Compound & Functional & Maximum clamped Pockels coefficient r^S [pm/V] & Best-direction ratio of clamped n³r to the dielectric constant along the field [pm/V] & max. n³r^S [pm/V] \\
\hline
chalcopyrite-type ZnGeP$_2$ & at 0 K, r²SCAN & 3.02 & 8.50 & 103.7 \\